Within r2SCAN, rhombohedral MnSc$_3$Se$_6$ (space group R$\bar{3}$, rhombohedral) is found to have a Curie transition temperature of 73 K, a T$_{MFA}$ of 99 K, a Curie-Weiss temperature θ$_{CW}$ of 83 K, an energy span of the magnon dispersion of 28 meV, a magnon stiffness of 88 meV Å² and an exchange stiffness parameter of 0.59 pJ/m.
Within r2SCAN, double perovskite Ba$_2$YIrO$_6$ is found to have a Curie transition temperature of 256 K, a T$_{MFA}$ of 332 K, a Curie-Weiss temperature θ$_{CW}$ of 332 K and an energy span of the magnon dispersion of 125 meV.